Calculated properties

CuBa₂TeO₆ [I4/mmm] was studied in HSE06, where its unit cell volume (20 atoms) equals 271.7 Å³ and its volume per atom equals 13.58 Å³.
Within MACE-MPA-0 (machine-learned potential), Co8SnGe [C2/m] is found to have a unit cell volume of 270.6 Å³ and a number of atoms in the cell of 20.
Within MACE-MPA-0+D3(BJ) (machine-learned potential), Zr₂PbBaO₆ [Amm2] is found to have a unit cell volume (Z = 2) of 300.9 Å³.
Within r2SCAN, Hg₂Zr₂Hf₂CN₂ [P3̄m1] is found to have a unit cell volume of 138.3 Å³, a number of atoms in the cell of 9 and a volume per atom of 15.37 Å³.
Ge₂ZrTiO₆ [P4/mmm] was studied in SevenNet-l3i5 (machine-learned potential), where its unit cell volume equals 131.0 Å³, its number of formula units Z equals 1 and its volume per atom equals 13.10 Å³.
TiSb2 [I4/mcm] was studied in r2SCAN, where its unit cell volume equals 260.8 Å³ and its number of formula units Z equals 4.
Within MACE-MPA-0 (machine-learned potential), monoclinic CoAs₂ is found to have a unit cell volume (Z = 4) of 188.2 Å³.
Within PBE, ZrHfO₄ [P2₁] is found to have a unit cell volume (12 atoms) of 142.5 Å³.
Zn₂CaO₃ [I4̄m2] was studied in rigid-ion Morse (force field), where its unit cell volume equals 163.0 Å³ and its number of atoms in the cell equals 12.
Within PBE, L12 Rh₃Ta is found to have a unit cell volume of 58.96 Å³ and a number of atoms in the cell of 4.
rock-salt TiN [Fm3̄m] was studied in r2SCAN, where its unit cell volume (8 atoms) equals 75.80 Å³ and its volume per atom equals 9.475 Å³.
MnI₂ [P3̄m1] was studied in PBEsol, where its unit cell volume (3 atoms) equals 97.89 Å³.
Within r2SCAN+rVV10, Bi₂InNa₃ [P2₁/c] is found to have a unit cell volume of 2136 Å³, a number of formula units Z of 12 and a volume per atom of 29.66 Å³.
Within r2SCAN+rVV10, L21 GaNbFe₂ is found to have a unit cell volume (Z = 4) of 213.9 Å³.
Within rVV10, V₃Se₂ [I4/mmm] is found to have a unit cell volume of 170.6 Å³ and a number of formula units Z of 2.
Within r2SCAN, Be₂CuCo [Fm3̄m] is found to have a unit cell volume (16 atoms) of 144.8 Å³.
Within r2SCAN+D3(BJ), As₄Se₃Te₃ [Cm] is found to have a unit cell volume of 516.2 Å³ and a number of formula units Z of 2.
cubic TaPb₂ScO₆ was studied in PBEsol, where its unit cell volume (40 atoms) equals 532.3 Å³.
FeTlO₂ [I4̄2d] was studied in r2SCAN+rVV10, where its unit cell volume (Z = 4) equals 257.4 Å³.
GaZnSc [Imm2] was studied in r2SCAN, where its unit cell volume (Z = 4) equals 207.7 Å³.
AgY₂Ge [Amm2] was studied in HSE06, where its unit cell volume (8 atoms) equals 194.6 Å³ and its volume per atom equals 24.32 Å³.
MgHg2Cd3S3Te3 [P31m] was studied in LDA, where its unit cell volume equals 336.7 Å³ and its number of formula units Z equals 1.
Within MACE-MPA-0 (machine-learned potential), FeRhCaP₂ [I4̄m2] is found to have a unit cell volume (Z = 2) of 151.3 Å³.
Within LDA, MoSrO₃ [Pm3̄m] is found to have a unit cell volume (5 atoms) of 60.10 Å³ and a volume per atom of 12.02 Å³.
AlYLa₂O₆ [Amm2] was studied in MACE-MPA-0 (machine-learned potential), where its unit cell volume equals 290.2 Å³, its number of atoms in the cell equals 20 and its volume per atom equals 14.51 Å³.
WAg [Pm3̄m] was studied in PBEsol, where its unit cell volume (Z = 1) equals 32.05 Å³ and its volume per atom equals 16.03 Å³.
HfSi₃O₈ [R3m] was studied in PBEsol, where its unit cell volume (hexagonal axes, Z = 3) equals 712.8 Å³ and its volume per atom equals 19.80 Å³.
Within r2SCAN, In₈Sc₇LaSe₁₆ [C2/m] is found to have a unit cell volume of 1686 Å³ and a number of formula units Z of 2.
Within r2SCAN, AlTi₂N [R3̄m] is found to have a unit cell volume (hexagonal axes, Z = 3) of 158.2 Å³.
K2TlNbO4 [I-42m] was studied in MS-PBEl, where its unit cell volume equals 341.9 Å³ and its number of atoms in the cell equals 16.
RbScS2 [P63/mmc] was studied in PET-OMAD-S+D3(BJ) (machine-learned potential), where its unit cell volume equals 179.7 Å³, its number of atoms in the cell equals 8 and its volume per atom equals 22.46 Å³.
Sn₂AuAgCe₂ [P3m1] was studied in MACE-MPA-0 (machine-learned potential), where its unit cell volume (Z = 1) equals 151.6 Å³.